Computed values

HfBa4O6 in R-3c, rhombohedral, (01-12) facet, top layer a half layer of Ba, then O, from the bulk band edges
functional: r²SCAN
surface electron affinity: -0.98 eV

argutite (GeO2), (110) facet, top layer O, then Ge2O2, from the bulk band edges
functional: r²SCAN
surface electron affinity: 5.94 eV

CuCr2O4 in I41/amd, (110) surface, ending in Cu over 2 O, from the bulk band edges
functional: r²SCAN
surface electron affinity: 4.45 eV

VTiO4 in Cm, monoclinic, (010) facet, top layer VTiO4, then VTiO4, from the bulk band edges
functional: HSE
surface electron affinity: 4.45 eV

Ca4SrSe5 in C2/m, monoclinic, (101) facet, top layer Ca4SrSe5, then Ca4SrSe5, from the bulk band edges
functional: HSE
surface electron affinity: 2.17 eV

LaF3 in P63cm, hexagonal, (10-10) facet, top layer F, then LaF, F and LaF3, from the bulk band edges
functional: r²SCAN
surface electron affinity: 1.11 eV

scheelite-type CaMoO4 in I41/a, (001) surface, 8.5 Å film
functional: rev-vdW-DF2
surface electron affinity: 4.26 eV

baddeleyite-type ScOF, (010) facet, d_slab = 7.7 Å
functional: HSE
surface electron affinity: 1.18 eV